Calculated properties

formula, symmetry, system, functional, band gap in the paramagnetic state (DMFT optics) [eV], DMFT reflectance at 5000 nm [%], DMFT-calculated linear absorption coefficient for 5000 nm light [per μm], ratio of DMFT to DFT optical spectral weight up to 0.5 eV [%], flat-surface solar absorptivity calculated by DMFT [%], visible light transmittance of a 10 nm metal film (DMFT) [%]
orthorhombic MnFeB₄, "Pmc2₁, orthorhombic", "double counting: fixed, bands: r2scan, kelvin: 600, wavelength: 5000", r²SCAN+DMFT at 600 K with a fixed double counting, 0.0, 83, 22.2, 82, 49, 21